C8H24Cl2N4 [P21/c, #14]; r²SCAN+rVV10; elastic stiffness constant C46 -2.0 GPa
La6ZnGe2S14 [P3]; r²SCAN; elastic stiffness constant C15 2.2 GPa
iridium(V) fluoride [C2/c, #15]; r²SCAN+rVV10; elastic stiffness constant C11 43.6 GPa; elastic stiffness constant C12 11.8 GPa; elastic stiffness constant C13 20.9 GPa; elastic stiffness constant C22 39.0 GPa; elastic stiffness constant C23 13.4 GPa; elastic stiffness constant C33 117 GPa
LaY2Rh [Pnma, #62]; r²SCAN; elastic stiffness constant C11 93.8 GPa; elastic stiffness constant C12 35.0 GPa; elastic stiffness constant C13 41.0 GPa; elastic stiffness constant C22 67.5 GPa; elastic stiffness constant C23 36.0 GPa; elastic stiffness constant C33 82.2 GPa
HfNb2Ga [Cmcm, #63]; r²SCAN; elastic stiffness constant C44 66.7 GPa; elastic stiffness constant C55 85.6 GPa; elastic stiffness constant C66 54.8 GPa
NiAlW2O8 [P1, #1]; r²SCAN+U; elastic stiffness constant C44 86.5 GPa; elastic stiffness constant C55 121 GPa; elastic stiffness constant C66 104 GPa; elastic stiffness constant C14 6.2 GPa; elastic stiffness constant C15 14.1 GPa; elastic stiffness constant C16 11.4 GPa
Mg4Te3Se [P-4m2, #115]; r²SCAN+rVV10 and r²SCAN; elastic stiffness constant C11 64.7 GPa; elastic stiffness constant C12 24.5 GPa; elastic stiffness constant C13 36.0 GPa; elastic stiffness constant C33 49.7 GPa; elastic stiffness constant C44 19.7 GPa; elastic stiffness constant C66 9.0 GPa
Sr2CuAsP [Pmmn, #59]; r²SCAN+rVV10; elastic stiffness constant C11 109 GPa; elastic stiffness constant C12 25.4 GPa; elastic stiffness constant C13 31.7 GPa; elastic stiffness constant C22 101 GPa; elastic stiffness constant C23 31.4 GPa; elastic stiffness constant C33 107 GPa
DySCl [P21/c, #14]; r²SCAN; elastic stiffness constant C11 84.0 GPa; elastic stiffness constant C12 42.7 GPa; elastic stiffness constant C13 32.4 GPa; elastic stiffness constant C22 113 GPa; elastic stiffness constant C23 48.2 GPa; elastic stiffness constant C33 111 GPa
La4Zr3O12 [P-1]; r²SCAN; elastic stiffness constant C44 70.6 GPa; elastic stiffness constant C55 65.4 GPa; elastic stiffness constant C66 84.0 GPa; elastic stiffness constant C14 -1.5 GPa; elastic stiffness constant C15 -0.4 GPa; elastic stiffness constant C16 -2.1 GPa
BaSrSiS4 [P21/m, #11]; r²SCAN+rVV10; elastic stiffness constant C44 23.1 GPa; elastic stiffness constant C55 28.1 GPa; elastic stiffness constant C66 9.8 GPa; elastic stiffness constant C15 -20.9 GPa; elastic stiffness constant C25 0.8 GPa; elastic stiffness constant C35 6.3 GPa
V2P5O16 [P2/c, #13]; r²SCAN+U; elastic stiffness constant C11 111 GPa; elastic stiffness constant C12 21.6 GPa; elastic stiffness constant C13 -1.5 GPa; elastic stiffness constant C22 97.2 GPa; elastic stiffness constant C23 8.2 GPa; elastic stiffness constant C33 127 GPa
Ba2Ga3Al4Sn [P-4m2, #115]; r²SCAN; elastic stiffness constant C11 83.2 GPa; elastic stiffness constant C12 43.3 GPa; elastic stiffness constant C13 30.8 GPa; elastic stiffness constant C33 105 GPa; elastic stiffness constant C44 52.5 GPa; elastic stiffness constant C66 37.1 GPa
KNaS2O7 [P-1, #2]; r²SCAN; elastic stiffness constant C45 -0.1 GPa; elastic stiffness constant C46 1.5 GPa; elastic stiffness constant C56 -2.2 GPa
Ca2RhGa2 [C2/m, #12]; r²SCAN; elastic stiffness constant C46 0.6 GPa
iron thiogallate [I-42m, #121]; r²SCAN and HSE06; elastic stiffness constant C11 75.2 GPa; elastic stiffness constant C12 48.9 GPa; elastic stiffness constant C13 32.2 GPa; elastic stiffness constant C33 74.0 GPa; elastic stiffness constant C44 36.8 GPa; elastic stiffness constant C66 54.1 GPa
CrP4 [C2/m]; r²SCAN; elastic stiffness constant C44 78.5 GPa; elastic stiffness constant C55 127 GPa; elastic stiffness constant C66 80.9 GPa; elastic stiffness constant C15 16.2 GPa; elastic stiffness constant C25 -43.6 GPa; elastic stiffness constant C35 11.2 GPa
black phosphorus (P); r²SCAN+rVV10; elastic stiffness constant C44 3.0 GPa; elastic stiffness constant C55 62.8 GPa; elastic stiffness constant C66 16.1 GPa
Pd5Te6 [C2/m, #12]; r²SCAN; elastic stiffness constant C46 15.6 GPa
Mg4Rh2Bi5 [P2/m, #10]; r²SCAN; elastic stiffness constant C46 3.3 GPa
La3Mg5 [Cmmm, #65]; r²SCAN; elastic stiffness constant C44 10.7 GPa; elastic stiffness constant C55 36.3 GPa; elastic stiffness constant C66 32.3 GPa
MgHg2Te3 [Cmc21, #36]; r²SCAN+rVV10; elastic stiffness constant C44 10.8 GPa; elastic stiffness constant C55 10.4 GPa; elastic stiffness constant C66 11.4 GPa
Sc2Rh2Au [P4/mbm, #127]; r²SCAN; elastic stiffness constant C11 177 GPa; elastic stiffness constant C12 149 GPa; elastic stiffness constant C13 119 GPa; elastic stiffness constant C33 134 GPa; elastic stiffness constant C44 43.8 GPa; elastic stiffness constant C66 39.2 GPa
ScRhGe [Pnma, #62]; r²SCAN; elastic stiffness constant C44 76.4 GPa; elastic stiffness constant C55 68.4 GPa; elastic stiffness constant C66 75.5 GPa
La5Sn2O12 [C2/m]; r²SCAN; elastic stiffness constant C46 1.1 GPa
ScZrB4 [P6/mmm, #191]; r²SCAN; elastic stiffness constant C11 552 GPa; elastic stiffness constant C12 43.9 GPa; elastic stiffness constant C13 90.7 GPa; elastic stiffness constant C33 411 GPa; elastic stiffness constant C44 220 GPa
Y4TeS3 [P63/mmc, #194]; r²SCAN; elastic stiffness constant C11 132 GPa; elastic stiffness constant C12 60.5 GPa; elastic stiffness constant C13 68.9 GPa; elastic stiffness constant C33 135 GPa; elastic stiffness constant C44 72.0 GPa
BiSb3Te6 [R3m]; r²SCAN+rVV10; elastic stiffness constant C11 75.1 GPa; elastic stiffness constant C12 19.1 GPa; elastic stiffness constant C13 18.6 GPa; elastic stiffness constant C33 33.1 GPa; elastic stiffness constant C44 20.8 GPa; elastic stiffness constant C14 10.7 GPa
KCeSiS4 [P21, #4]; r²SCAN+rVV10; elastic stiffness constant C11 64.1 GPa; elastic stiffness constant C12 12.6 GPa; elastic stiffness constant C13 15.6 GPa; elastic stiffness constant C22 54.1 GPa; elastic stiffness constant C23 10.3 GPa; elastic stiffness constant C33 41.9 GPa
NdMgNi4H7 [F-43m, #216]; r²SCAN; elastic stiffness constant C11 162 GPa; elastic stiffness constant C12 94.1 GPa; elastic stiffness constant C44 34.2 GPa
Zr2Pd3Cu2 [C2/m]; r²SCAN; elastic stiffness constant C11 258 GPa; elastic stiffness constant C12 123 GPa; elastic stiffness constant C13 109 GPa; elastic stiffness constant C22 206 GPa; elastic stiffness constant C23 156 GPa; elastic stiffness constant C33 191 GPa
LaPd [Cmcm, #63]; r²SCAN; elastic stiffness constant C44 26.6 GPa; elastic stiffness constant C55 20.1 GPa; elastic stiffness constant C66 16.1 GPa